Q: What does r2SCAN give for Au1 Mn3 Ta2 [#194]?
A: The volume of the conventional unit cell is 167.0 Å³ and the number of formula units Z is 2.

Task: estimate the WC result for rock-salt PbTe.
Answer: unit-cell volume 271.5 Å³ and number of formula units Z 4